Within PBEsol, BeHg4Te5 (I-4) is found to have a cell volume V (20 atoms) of 630.5 Å³.
Within PBEsol, CaSnPbTe3 (Imm2, #44) (remark: doubtful: it relaxed to a cell whose proportions differ from the given one's by over 8%) is found to have a unit-cell volume (12 atoms) of 386.1 Å³ and a volume per atom of 32.17 Å³.
Within PET-OMat-S (machine-learned potential), VTi2NbO8 (Cmm2) is found to have a cell volume V (24 atoms) of 269.3 Å³.
Within PET-OMat-S (machine-learned potential), Al2InP3 (P3m1, #156) is found to have a volume of the conventional unit cell (6 atoms) of 135.5 Å³ and a volume per atom of 22.59 Å³.
Sc3AlN4 (R-3m) was studied in PBEsol, where its cell volume (hexagonal axes) equals 250.5 Å³ and its number of formula units Z equals 3.
Ti3InS6 (R-3, #148) was studied in r²SCAN, where its cell volume (hexagonal axes, 30 atoms) equals 697.6 Å³.
delta-hafnium(III) nitride was studied in SevenNet-0 (machine-learned potential), where its volume of the unit cell (8 atoms) equals 93.41 Å³ and its volume per atom equals 11.68 Å³.
MoIr3Al2 (P4/mmm, #123) was studied in PET-OMAD-S (machine-learned potential), where its unit cell volume equals 82.64 Å³ and its number of formula units Z equals 1.
Ta2WN3 (P3, #143) was studied in r²SCAN, where its unit-cell volume (12 atoms) equals 135.1 Å³.
CsBeB3N4 (P63/mmc, #194) was studied in r²SCAN, where its unit cell volume (Z = 2) equals 277.2 Å³ and its volume per atom equals 15.40 Å³.
Within MACE-MPA-0+D3(BJ) (machine-learned potential), MnBi2Se2Te2 (R3m) is found to have a unit cell volume (hexagonal axes, Z = 3) of 591.2 Å³.
B-tantalum(V) oxide (C2/c, #15) was studied in r²SCAN, where its cell volume equals 336.8 Å³ and its number of formula units Z equals 4.